Computed values

Ga2O3 (Pbcn), (010) surface, 10.0 Å film by TM => calculated energy gap 1.2 eV [measured: bulk Ga2O3 (β, C2/m): optical gap = 4.55 eV (single crystal, (010) face, UV transmission)]
C7H8ClN3O4 (Cc) by HSE06 => calculated energy gap 3.1 eV
hexagonal BaAgBi (P63/mmc) by r²SCAN+D3(BJ) => calculated energy gap 0.0 eV
monoclinic Li3LaBi2S6 (C2/m) by r²SCAN => calculated energy gap 2.4 eV